## tetragonal GaSi6P [#82]
r²SCAN+rVV10 results
unit-cell volume (Z = 2): 319.7 Å³

## Th2VN3 [Immm]
r²SCAN+rVV10 results
unit-cell volume (Z = 2): 176.3 Å³
volume per atom: 14.69 Å³

## monoclinic K3CoTa4Si2O17 [#12]
r2SCAN results
unit-cell volume (54 atoms): 599.4 Å³

## rock-salt BaS
PET-OMAD-S+D3(BJ) (machine-learned potential) results
unit-cell volume (Z = 4): 246.0 Å³

## orthorhombic HfZrN [#31]
r2SCAN results
unit-cell volume: 94.32 Å³
number of atoms in the cell: 6
volume per atom: 15.72 Å³

## orthorhombic BaPdPt [#74]
r2SCAN results
unit-cell volume: 256.2 Å³
number of formula units Z: 4
volume per atom: 21.35 Å³

## rhombohedral ZnMn2SnO6 [#146]
PBEsol results
unit-cell volume (hexagonal axes, 30 atoms): 318.4 Å³
volume per atom: 10.61 Å³

## rock-salt TaC
SCAN results
unit-cell volume: 87.87 Å³
number of formula units Z: 4
volume per atom: 10.98 Å³

## tetragonal ScAlAs2S8 [#81]
LDA results
unit-cell volume (12 atoms): 272.8 Å³
volume per atom: 22.73 Å³

## monoclinic Ta4W5 [#12]
PET-OMat-S (machine-learned potential) results
unit-cell volume (Z = 2): 305.9 Å³
volume per atom: 16.99 Å³

## Sc4Ir3RhPt4Zn4 [P-43m]
PET-OMat-S (machine-learned potential) results
unit-cell volume (Z = 1): 250.7 Å³

## wolframite-type ScTaO4 [P2/c]
r2SCAN results
unit-cell volume (12 atoms): 139.7 Å³